DFT results

[r²SCAN+rVV10, against HSE06's band edges] CdAlBS4 [I-4], Be on B's site: dopant acceptor level above the VBM = 0.99 eV, deepest defect level measured from the nearest band edge = 0.99 eV